Calculated properties

| formula | symmetry | functional | remark | energy of mixing from ZnSe and MgSe in the F-43m structure [meV/atom] |
|---|---|---|---|---|
| MgSe2Zn | No. 115 | MS2 | doubtful: it includes the strain energy of another functional's geometry | 13.90 |